Computed values

LuSe2S (space group Cmcm, no. 63) / vdW-DF3-opt2 / exfoliation energy 24.8 meV Å⁻²
Li2AgAl3O6 (space group C2/m, no. 12), -0.8% biaxial strain in the (001) plane / PBE+D3(BJ) (remark: doubtful) / hole effective mass (harmonic mean over directions) 3.657 m_e
ScCdSbTe (space group P3m1) / hybrid DFT (HSE06) / magnetic moment 0.0 μB per atom
HfTi7C (space group P3m1, no. 156) / DFT (r2SCAN) / volumetric mass density 5.80 g cm⁻³ / energy of cohesion 5.39 eV/atom / density of states at the Fermi energy 0.53 per eV per atom
OsBe (space group Pm-3m) / DFT-PBE / volumetric mass density 15.05 g cm⁻³ / energy of cohesion 6.09 eV/atom / density of states at the Fermi energy 0.76 per eV per atom
Fe7O8 (space group P-1, no. 2) / r²SCAN+U / volumetric mass density 5.44 g cm⁻³ / energy relative to competing phases 73 meV/atom
KUO2(BO3) (space group P1, no. 1) / DFT (r2SCAN) / clamped-ion dielectric permittivity ε(∞) 3.31
Rb3Na2Gd5O10 (space group P-1) / DFT (r2SCAN) / calculated VBM–CBM gap 3.9 eV
cesium strontium chloride (space group Imma, no. 74) / DFT (r2SCAN) / mean atomic volume 36 Å³/atom
ZrWS4 (space group P2/m, no. 10) / rVV10 / mean atomic volume 20 Å³/atom
MoSi3C4 (space group P3m1), (11-20) surface, 6.2 Å film / DFT-PBEsol (remark: doubtful: the gap is so narrow that the bands may be crossed or inverted) / calculated direct band gap 0.141 eV
L11 PtCu / DFT-PBEsol / resistivity ρ at 300 K 3 μΩ cm
LiRuO2F2 (space group P-421m, no. 113) / DFT (r2SCAN) / E_f -2.0 eV/atom
silver(I) iodide (space group P63/mmc, no. 194) / r²SCAN+rVV10 / calculated VBM–CBM gap 1.5 eV [observed: AgI (phase not stated): band gap = 2.82 eV]
Cs2RbCrO4 (space group P21, no. 4) / r²SCAN+U / volumetric mass density 4.34 g cm⁻³ / energy relative to competing phases 14 meV/atom
TaNbN2 (space group P4/mmm) / DFT (r2SCAN) / E_f -1.0 eV/atom
ZnTe with Na impurities at 10^17 cm⁻³, grown at 1000 °C under conditions corresponding to 0.95 on a scale from anion-poor (0) to anion-rich (1) / r²SCAN / log₁₀ of the hole density in cm⁻³ 19.38 / acceptor ionisation energy 0.0447 eV / decimal logarithm of the solubility in atoms per cubic centimetre 18.95 / solute supersaturation Δμ -0.495 eV
rock-salt magnesium selenide, at 4.5 GPa / GW (G₀W₀@LDA) / calculated direct band gap 4.073 eV [observed: MgSe (zinc blende, F-43m) at ambient pressure: band gap = 4.05 eV (300 K)]
lead metagermanate (space group R-3, no. 148) / r²SCAN+rVV10 / shear modulus μ 32.5 GPa / Young's modulus 79.3 GPa
2H-tantalum(IV) selenide / optB86b-vdW / magnetic moment 0.0 μB per atom
Al2In2BP5 (space group Cm, no. 8) / PET-OMat-S (machine-learned potential) / mean atomic volume 21 Å³/atom
Hf2Nb5Ag (space group P4/mmm, no. 123) / isotropic Eliashberg theory in PBEsol / isotropic Eliashberg Tc 6.9 K
Si2C3 (space group I-4m2), F substituting for C (site 4 of 4), 1 in 30 / GFN1-xTB (tight binding) / calculated largest eigenvalue gap in the neighborhood of the Fermi level 1.715 eV / calculated E_LUMO − E_HOMO 0.000 eV
Li2CuPO4 (space group Pmn21, no. 31) / DD-r²SCANH with spin-orbit coupling / bandgap difference (lowest direct − fundamental, DD-r2SCANH) 0.29 eV